DFT results

We ran HSE06 + spin-orbit coupling on electron transport in trigonal CsAu3S2 (space group P-3m1, No. 164) and found that its Seebeck coefficient at 300 K and a carrier concentration of 1e+18 cm⁻³ is -420 μV K⁻¹, its Seebeck coefficient at 300 K and a carrier concentration of 1e+19 cm⁻³ is -247 μV K⁻¹, its Seebeck coefficient at 300 K and a carrier concentration of 1e+20 cm⁻³ is -123 μV K⁻¹ and its Seebeck coefficient at 300 K and a carrier concentration of 1e+21 cm⁻³ is -55 μV K⁻¹. We ran r²SCAN+rVV10 on orthorhombic LiSrPaSe4 (space group Imma, No. 74) and found that its Pa–Se nearest-neighbor distance is 2.67 angstrom, its Li–Se nearest-neighbor distance is 2.71 angstrom and its Sr–Se nearest-neighbor distance is 2.98 angstrom. When rhombohedral GdOF (space group R-3m, No. 166) (temp. 600 K) is calculated with DFT-r2SCAN, the frequency at 50% cumulative lattice thermal conductivity for 100 nm grains is 85 cm⁻¹ and the frequency at 90% cumulative lattice thermal conductivity for 100 nm grains is 250 cm⁻¹. We ran r²SCAN + spin-orbit coupling on orthorhombic In4Te3 (space group Pnnm, No. 58) (remark: The undoped crystal's own electrons and holes change the coefficient by 10 μV/K or more up to 10¹⁸ per cm³ at 600 K and up to 10¹⁹ at 900 K, and the second set's often at heavier doping and lower temperature too. Those values, of which some even have their sign reversed, hang on the gap, and on giving electrons and holes the same relaxation time. r2SCAN usually makes a gap too narrow. HSE06 gives these bands a gap of 0.44 eV) and found that its σ/τ (undoped, 300 K) is 0.0027 ×10¹⁸ per Ω m s, its σ/τ (undoped, 600 K) is 0.14 ×10¹⁸ per Ω m s and its σ/τ (undoped, 900 K) is 0.76 ×10¹⁸ per Ω m s. When rhombohedral Ag3TeS3Br (space group R3m, No. 160) is calculated with r²SCAN+rVV10, the CBM effective mass is 0.29 m_e. When monoclinic FePd4In (space group C2/m, No. 12) is calculated with DFT-r2SCAN, the magnetic moment at the Fe site is 3.45 μ_B. When orthorhombic La3SbN2 (space group Pmmn, No. 59) is calculated with GW (G0W0@HSE06), the calculated direct band gap is 0.37 eV, the quasiparticle renormalization factor Z at the VBM is 0.75, the quasiparticle renormalization factor Z at the CBM is 0.76, the calculated electronic band gap E_g with SOC included is 0.39 eV and the calculated minimum direct band gap with spin-orbit coupling is 0.39 eV. When triclinic TlSi3BO8 (space group P-1, No. 2) is calculated with DFT-r2SCAN, the principal EFG component V_zz at the Tl site is 7.39 ×10²¹ V/m², the quadrupole asymmetry parameter for thallium is 0.32, the principal EFG component V_zz at the B site is -0.27 ×10²¹ V/m², the quadrupole asymmetry parameter for boron is 0.72, the absolute value of eQV_zz/h at the boron nucleus is 0.264 MHz and the highest NQR transition frequency for B is 0.143 MHz.